PET-OMat-S (machine-learned potential) run on PdRhTi4 [P4/mmm, tetragonal], -1% biaxial strain in the (001) plane finished: min. optical phonon freq. at Γ (imag. as negative) = 97.97 1/cm
r2SCAN meta-GGA run on Ag2CdS2Se2Si [C2, monoclinic] finished: modulus of rigidity (G) = 16 GPa, Young modulus = 43 GPa
r2SCAN+SOC run on MgO4PtZn [Imma, orthorhombic] finished: thermopower S (undoped, T = 900 K) = -511 uV/K
r2SCAN meta-GGA run on Ta3Cu [P4/mmm] finished: min. optical phonon freq. at Γ (imag. as negative) = 110.5 1/cm
r2SCAN+U run on Bi3MnO7 [Pm, monoclinic] finished: heat of formation = -1.43 eV/atom
r2SCAN with spin-orbit coupling in second variation run on BiMn2Sb [P4mm, tetragonal] finished: orbital magnetic moment of the most magnetic atom (r2SCAN) = 0.042 Bohr magnetons
r2SCAN+rVV10 run on amorphous Al2O3-HfO2 (molar ratio 44.9:55.1) (remark: a learned potential made the glass) finished: specific mass = 6.06 g cm⁻³
r2SCAN meta-GGA run on AsBaBiPd2 [P2_1/m, monoclinic] finished: elastic stiffness constant C46 = -9.9 GPa
r2SCAN meta-GGA run on CoNb [Pm-3m] finished: D(E) averaged from about 0.2 eV below to about 0.2 eV above EF = 0.394 states/eV per atom, Fermi-surface average of vF = 5.379 10⁵ m/s, spin polarization near the Fermi level = 28.69 %, largest atomic spin magnetic moment = 1.684 Bohr magnetons
r2SCAN meta-GGA run on AsCdInO5 [C2/c, monoclinic] finished: convex hull distance ΔE_hull = 18 meV/atom, cohesive energy per atom = 4.11 eV/atom, volumetric mass density = 5.92 g cm⁻³
r2SCAN+rVV10 shifted to the HSE06 gap run on EuPRbSe4 [P2_1/m, monoclinic] finished: 589 nm refractive index along an indicatrix axis inclined at 10° to b = 2.09, refractive index at 589 nm at 10° to the c axis = 2.13, refractive index n for 589 nm light polarised nearly normal to the b–c plane = 2.28
r2SCAN+rVV10 run on SSeTi [R3m, rhombohedral] finished: calculated band gap of the monolayer = 0.00 eV
DFT-LDA run on Br2ClCs4H [P2/m, monoclinic] finished: volume = 38.8 Å3/atom
r2SCAN meta-GGA run on IrP2O7 [P-1] finished: critical temperature for antiferromagnetic order = 16 K, MFA critical temperature Tc = 29 K, Curie-Weiss temperature θCW = 1.6 K, spin-wave bandwidth = 21 meV, maximum spin-wave velocity = 4.1 km s⁻¹, magnon velocity (minimum) = 2.0 km s⁻¹
HSE06 hybrid DFT run on CaLaN4 [C2, monoclinic], neutral H_{i} defect, 24-atom cell finished: D(E) averaged from about 0.4 eV below to about 0.4 eV above EF = 0.345 states/eV per atom
HISS run on Al2LaSi2 [I4/mmm, tetragonal], neutral Si_{Al} defect, 45-atom cell finished: D(E) averaged from about 0.4 eV below to about 0.4 eV above EF = 0.416 states/eV per atom